MgSe (space group R3m), +3% uniaxial strain along [1-100], other dimensions held
functional: r2SCAN
remark: without LO-TO splitting
top zone-centre optical mode: 304 1/cm